Calculations on CdHg3ZnTe5 in #160 with DFT-PBEsol yield a conventional cell volume (hexagonal axes) of 995.4 Å³ and a number of formula units Z of 3. Calculations on IrCu4Ag4 in #139 with DFT-PBEsol yield a cell volume of 252.9 Å³, a number of formula units Z of 2 and a volume per atom of 14.05 Å³.